Calculated properties

Q: What does GGA-PBE give for tetragonal Cr2GeO4F2 (space group P42/mnm)?
A: The cell volume is 187.7 Å³ and the number of atoms in the cell is 18.

Q: What does rVV10 give for InGaS3 (space group Cmc21)?
A: The cell volume is 462.3 Å³ and the number of formula units Z is 4.

Task: estimate the PET-OMat-S (machine-learned potential) result for Cd5ZnS4Te2 (space group P3m1).
Answer: cell volume 339.3 Å³ and number of atoms in the cell 12

Task: estimate the rev-vdW-DF2 result for monoclinic ZrPtSe2Te2 (space group Cm).
Answer: cell volume 306.3 Å³ and number of formula units Z 2

Q: What does GGA-PBE give for NdCuGa (space group Pnma)?
A: The cell volume is 246.2 Å³ and the number of atoms in the cell is 12.

Task: estimate the PBEsol+U result for cubic BaSrZrTiO6 (space group F-43m).
Answer: cell volume (40 atoms) 534.5 Å³

Q: What does r²SCAN give for monoclinic MgSiAsP (space group Cc)?
A: The cell volume (16 atoms) is 353.1 Å³.

Q: What does GGA-PBEsol give for tetragonal Rb2NbBr4I2 (space group I4/mmm)?
A: The cell volume (Z = 2) is 620.4 Å³.

Task: estimate the GGA-PBEsol result for rhombohedral GeC (space group R-3m).
Answer: cell volume (hexagonal axes, Z = 6) 146.9 Å³ and volume per atom 12.24 Å³

Task: estimate the r²SCAN+rVV10 result for monoclinic Be2ClF7 (space group Cc).
Answer: cell volume 526.0 Å³ and number of formula units Z 4

Task: estimate the r²SCAN+rVV10 result for Cu3VO6 (space group P-1).
Answer: cell volume (Z = 2) 232.0 Å³ and volume per atom 11.60 Å³

Task: estimate the r²SCAN result for rhombohedral Hg3Cd2S5 (space group R-3m).
Answer: cell volume (hexagonal axes) 626.6 Å³ and number of formula units Z 3

Q: What does r²SCAN+rVV10 give for tetragonal ZrO(C4O4) (space group P4/m)?
A: The cell volume is 146.4 Å³ and the number of atoms in the cell is 10.

Q: What does r²SCAN+rVV10 give for trigonal Mg2HgZn5Te8 (space group P3m1)?
A: The cell volume (16 atoms) is 482.7 Å³.

Task: estimate the r²SCAN0 result for tetragonal BeAg2GeO4 (space group I-4).
Answer: cell volume (Z = 2) 186.1 Å³

Q: What does GGA-PBEsol give for trigonal PdPt2NiSi2 (space group P3m1)?
A: The cell volume (6 atoms) is 83.73 Å³.